Calculated properties

## Hg2ZnCdS4 (Pm), 2 + 2 superlattice
r2SCAN meta-GGA results
volume per atom: 24 Å3/atom

## PuAl3 (Pm-3m, #221), +1.5% isotropic strain within the (001) plane
rVV10 results
density of states N(E) averaged over approximately EF ± 0.4 eV: 1.131 states/eV per atom
ΔE vs. the undeformed cell: 4.525 meV per atom
average of the two in-plane principal stresses (tension taken as positive): 2.333 GPa

## SrNi(CN)4·5H2O (C2/m, #12)
r2SCAN+rVV10 results
11 component of the elastic stiffness tensor in Voigt notation: 87.3 GPa
12 component of the elastic stiffness tensor in Voigt notation: 19.8 GPa
13 component of the elastic stiffness tensor in Voigt notation: 18.3 GPa
22 component of the elastic stiffness tensor in Voigt notation: 84.9 GPa
23 component of the elastic stiffness tensor in Voigt notation: 13.3 GPa
33 component of the elastic stiffness tensor in Voigt notation: 27.9 GPa

## YZn11 (I41/amd, #141)
r2SCAN meta-GGA results
density of states at the Fermi level: 0.21 per eV per atom